crystal	symmetry	functional	remark	result
Ba2Pt6ZnGe	C2/m	r2SCAN	-	energy above the ground-state hull 63 meV atom⁻¹; E_coh 5.06 eV atom⁻¹; DOS at the Fermi level 0.22 per eV per atom; bare Sommerfeld coefficient 5.2 mJ/(mol K²); theoretical density 12.02 g/cm3; spin-orbit-corrected formation energy per atom -0.662 eV atom⁻¹
Ca5Mg4In4	I4/m	r2SCAN	-	energy above the ground-state hull 34 meV atom⁻¹; E_coh 2.44 eV atom⁻¹; DOS at the Fermi level 0.57 per eV per atom; bare Sommerfeld coefficient 17.4 mJ/(mol K²); theoretical density 3.37 g/cm3
Ca2NiPd	Immm	PBEsol+DMFT	-	Sommerfeld coefficient γ 5.076 mJ/(mol K²)
Y5Rh2Pd	I4/mcm	r2SCAN	-	energy above the ground-state hull 29 meV atom⁻¹; E_coh 5.15 eV atom⁻¹; DOS at the Fermi level 0.83 per eV per atom; bare Sommerfeld coefficient 15.76 mJ/(mol K²); theoretical density 6.52 g/cm3
Nb5Ta	C2/m	PBEsol+DMFT	-	Sommerfeld coefficient γ 21.918 mJ/(mol K²)
Sr2Al3Ge	P-6m2	r2SCAN	-	energy above the ground-state hull 56 meV atom⁻¹; E_coh 3.44 eV atom⁻¹; DOS at the Fermi level 0.43 per eV per atom; bare Sommerfeld coefficient 6.06 mJ/(mol K²); theoretical density 3.38 g/cm3
Pd2ZnAl8	C2/m	r2SCAN	-	energy above the ground-state hull 54 meV atom⁻¹; E_coh 3.81 eV atom⁻¹; DOS at the Fermi level 0.21 per eV per atom; bare Sommerfeld coefficient 5.4 mJ/(mol K²); theoretical density 4.73 g/cm3
amorphous Sb42Se35Te23	-	r2SCAN+rVV10	a learned potential made the glass	vibrational entropy S_vib at room temperature 5.70 k_B per atom; energy of zero-point motion 19.5 meV atom⁻¹
Cd2WNbN4	P-6m2	PBEsol+DMFT	-	Sommerfeld coefficient γ 10.632 mJ/(mol K²)
NiFeTa4O12	Cmmm	r2SCAN+U	-	vib. entropy (50 K) 29 J/(mol K); vib. entropy (100 K) 92 J/(mol K); vib. entropy (200 K) 232 J/(mol K); vib. entropy (298 K) 356 J/(mol K); vib. entropy (600 K) 625 J/(mol K); vib. entropy (1000 K) 842 J/(mol K)
Al0.7Si0.14Hf0.09La0.07OxNy glass (N/(N+O) = 0.16)	-	r2SCAN+rVV10	a learned potential made the glass	vibrational entropy S_vib at room temperature 1.74 k_B per atom; energy of zero-point motion 88.9 meV atom⁻¹
Ta2Cr3Fe	R-3m	r2SCAN	-	energy above the ground-state hull 78 meV atom⁻¹; E_coh 5.13 eV atom⁻¹; DOS at the Fermi level 0.66 per eV per atom; bare Sommerfeld coefficient 9.30 mJ/(mol K²); theoretical density 11.67 g/cm3; spin-orbit-corrected formation energy per atom 0.040 eV atom⁻¹
PdCu4Zn15	P4/mmm	r2SCAN	-	energy above the ground-state hull 41 meV atom⁻¹; E_coh 2.20 eV atom⁻¹; DOS at the Fermi level 0.20 per eV per atom; bare Sommerfeld coefficient 9.4 mJ/(mol K²); theoretical density 8.41 g/cm3
KRuSe2	R3m	PBEsol+DMFT	-	Sommerfeld coefficient γ 15.560 mJ/(mol K²)
LiMgN	F-43m	PET-OMAD-S (machine-learned potential)	-	lowest optical-branch frequency at the BZ center (negative for an imaginary mode) 440.8 cm⁻¹; coefficient of linear expansion at room temperature averaged over the three principal axes 13.37 ×10⁻⁶ K⁻¹; overall Grueneisen parameter (T = 300 K) 1.378; molar heat capacity at constant pressure and 300 K 55.59 J/(mol K); entropy at 298.15 K 42.09 J/(mol K)
CsH2Te	Cmcm	r2SCAN+rVV10	-	energy above the ground-state hull 54 meV atom⁻¹; E_coh 2.49 eV atom⁻¹; DOS at the Fermi level 0.09 per eV per atom; bare Sommerfeld coefficient 0.84 mJ/(mol K²); theoretical density 4.05 g/cm3; spin-orbit-corrected formation energy per atom -0.498 eV atom⁻¹